First-principles data

[r2SCAN] Sc3CO2 (Immm): ρλ product along the least favorable axis = 16.9 ×10⁻¹⁶ Ω m²
[r2SCAN] Pb3Th5 (P63/mcm, no. 193): N(E_F) including spin-orbit coupling = 0.65 per eV per atom